Computed values

Formula	Symmetry	Case	Theory	Remark	Result
BaSrSc$_2$Te$_6$	Cm	-	HSE06	-	computed E$_g$ (direct) 1.891 eV
P3121 AlPO4(0001) on R-3 NaBiO3(0001)	-	-	r²SCAN+rVV10	-	W$_{sep}$ 1.19 J/m^2; shortest interfacial contact distance 1.88 Å; dipole potential step across the interface 3.21 eV
V$_2$SiO$_5$	Fddd	start: r²SCAN	spin-polarised G₀W₀@r²SCAN	-	energy of the lowest unoccupied d state above the CBM (G0W0 from r2SCAN) 0.00 eV
RbNiSbF$_6$	P3	-	HSE06	-	computed smallest direct band-gap energy E$_g$,dir 5.41 eV; bandgap calculated with spin–orbit coupling (SOC) 5.35 eV
orthorhombic MnAl$_6$	-	Al-site Si (Si$_\text{Al}$) (site 2 of 3), 8.33% Si	WC	-	D(E) averaged from about 0.4 eV below to about 0.4 eV above E$_F$ 0.349 states/eV per atom
K$_3$GaSe$_3$	C2/m	-	HSE06	-	computed smallest direct band-gap energy E$_g$,dir 3.31 eV; bandgap calculated with spin–orbit coupling (SOC) 3.14 eV
AgMg$_2$GaS$_4$	I-42m	(101) surface	r2SCAN	-	E$_{surf}$ 0.65 J/m^2
antiperovskite La$_3$AlC	-	-	r2SCAN	-	cell volume per atom 28.5 Å^3/atom
CuMg$_{14}$AlO$_{16}$	Pmmm	negative charge carriers (e⁻)	r²SCAN + spin-orbit coupling	-	600 K Seebeck coefficient when doped to 1e+18 carriers per cubic centimeter -459 μV K⁻¹; 600 K Seebeck coefficient when doped to 1e+19 carriers per cubic centimeter -265 μV K⁻¹; 600 K Seebeck coefficient when doped to 1e+20 carriers per cubic centimeter -100 μV K⁻¹
Li$_4$BaBi$_2$	R-3m	-	PBEsol	-	min. optical phonon freq. at Γ (imag. as negative) 46.14 cm-1; direction-averaged lattice contribution to the thermal conductivity at 300 K 2.600 W/(m·K); lattice thermal conductivity perpendicular to the c axis at 300 K 3.025 W/(m·K); lattice thermal conductivity parallel to c (300 K) 1.751 W/(m·K); Tr(κ$_L$)/3 at 300 K with zero isotopic mass variance 2.610 W/(m·K)
Zn$_2$Sn$_2$As$_3$P	C2	Sn-site Sb (Sb$_\text{Sn}$), in the growth that favours it most	r²SCAN+rVV10 with HSE06 band edges	-	midgap formation energy 0.91 eV
ZnSnSbAs	R3m	-	r²SCAN + spin-orbit coupling	The undoped crystal's own electrons and holes change the coefficient by 10 μV/K or more up to 10¹⁹ per cm³ at 300 K, up to 10²⁰ at 600 K and up to 10²⁰ at 900 K, and the second set's often at heavier doping and lower temperature too. Those values, of which some even have their sign reversed, hang on the overlap, and on giving electrons and holes the same relaxation time. r2SCAN can close a real gap. HSE06 gives these bands a gap of 0.24 eV	300 K conductivity-to-relaxation-time ratio (undoped) 1.3 ×10¹⁸ per Ω m s; 600 K conductivity-to-relaxation-time ratio (undoped) 3.5 ×10¹⁸ per Ω m s; 900 K conductivity-to-relaxation-time ratio (undoped) 6.8 ×10¹⁸ per Ω m s